{"formula": "InGaZnO4", "sg": "R3m", "xc": "PET-OMAD-S+D3(BJ) (machine-learned potential)", "volume of the unit cell (hexagonal axes, Z = 3) [Å³]": 241.8}
{"formula": "TlIn6Al8IrO24", "sg": "P2/m", "xc": "r2SCANh", "volume of the unit cell [Å³]": 430.0, "number of formula units Z": 1, "volume per atom [Å³]": 10.75}
{"formula": "TaNb3Ni16Al4", "sg": "P-43m, no. 215", "xc": "r²SCAN", "volume of the unit cell (24 atoms) [Å³]": 291.9}
{"formula": "α-VIr", "sg": "Cmmm", "xc": "revPBE", "volume of the unit cell (Z = 4) [Å³]": 111.8}
{"formula": "Ga2GeSiO7", "sg": "Cm, no. 8", "xc": "PBEsol", "volume of the unit cell [Å³]": 242.8, "number of atoms in the cell": 22}
{"formula": "CoNiAs", "sg": "Pnma, no. 62", "xc": "PBEsol", "volume of the unit cell [Å³]": 141.6, "number of atoms in the cell": 12, "volume per atom [Å³]": 11.80}
{"formula": "NbAu2", "sg": "P6/mmm", "xc": "r²SCAN", "volume of the unit cell [Å³]": 51.60, "number of atoms in the cell": 3, "volume per atom [Å³]": 17.20}
{"formula": "PtS", "sg": "P4_2/m, no. 84", "xc": "r²SCAN", "volume of the unit cell [Å³]": 275.2, "number of formula units Z": 8}
{"formula": "ScLiSe2", "sg": "R3m, no. 160", "xc": "PET-OMAD-S (machine-learned potential)", "volume of the unit cell (hexagonal axes, Z = 3) [Å³]": 265.1}
{"formula": "La2Au3Al4Ge", "sg": "P-4m2", "xc": "r²SCAN", "volume of the unit cell [Å³]": 206.8, "number of formula units Z": 1}
{"formula": "ThRhSi", "sg": "P-6m2, no. 187", "xc": "r²SCAN", "volume of the unit cell (6 atoms) [Å³]": 123.0}
{"formula": "Cd4S2SeTe", "sg": "I-42m", "xc": "MACE-MPA-0 (machine-learned potential)", "volume of the unit cell [Å³]": 473.1, "number of atoms in the cell": 16}
{"formula": "TiMnIrRu", "sg": "P4_2/mmc, no. 131", "xc": "r²SCAN", "volume of the unit cell (8 atoms) [Å³]": 113.1}
{"formula": "Tl3(SeH)4", "sg": "P-1, no. 2", "xc": "r2SCAN+rVV10", "volume of the unit cell (Z = 1) [Å³]": 251.8}
{"formula": "Ba3Zn3Ga", "sg": "C2/m, no. 12", "xc": "r²SCAN", "volume of the unit cell [Å³]": 889.0, "number of formula units Z": 4, "volume per atom [Å³]": 31.75}
{"formula": "BeZnSeTe", "sg": "Pmm2, no. 25", "xc": "PET-MAD-S 1.6+D3(BJ) (machine-learned potential)", "volume of the unit cell (Z = 1) [Å³]": 91.85, "volume per atom [Å³]": 22.96}
{"formula": "Ag2CdSiS3Te", "sg": "Pc, no. 7", "xc": "HSE06", "volume of the unit cell [Å³]": 402.3, "number of formula units Z": 2, "volume per atom [Å³]": 25.14}
{"formula": "In7PAs2Sb4", "sg": "R3m, no. 160", "xc": "r²SCAN", "volume of the unit cell (hexagonal axes) [Å³]": 1339, "number of atoms in the cell": 42}
{"formula": "Cr8Ni", "sg": "C2/m", "xc": "PET-OMat-S (machine-learned potential)", "volume of the unit cell (18 atoms) [Å³]": 207.3}
{"formula": "CsRbSc2O4", "sg": "Pm, no. 6", "xc": "r²SCAN", "volume of the unit cell [Å³]": 123.8, "number of formula units Z": 1}
{"formula": "ScNaSSe", "sg": "R3m, no. 160", "xc": "GAM", "volume of the unit cell (hexagonal axes) [Å³]": 298.6, "number of formula units Z": 3, "volume per atom [Å³]": 24.88}
{"formula": "TaAg5", "sg": "C2/m, no. 12", "xc": "EAM (force field)", "volume of the unit cell (Z = 2) [Å³]": 208.1}
{"formula": "ZnAlPSe", "sg": "R3m, no. 160", "xc": "r²SCAN", "volume of the unit cell (hexagonal axes) [Å³]": 257.3, "number of atoms in the cell": 12}
{"formula": "B2 CoAl", "xc": "r²SCAN", "volume of the unit cell (2 atoms) [Å³]": 22.76, "volume per atom [Å³]": 11.38}